Computed values

- inverse perovskite PbNd3N: r²SCAN+rVV10 optical reflectivity R at 450 nm 45 %, optical reflectivity R at 550 nm 44 %, optical reflectivity R at 633 nm 48 %, optical reflectivity R at 650 nm 47 %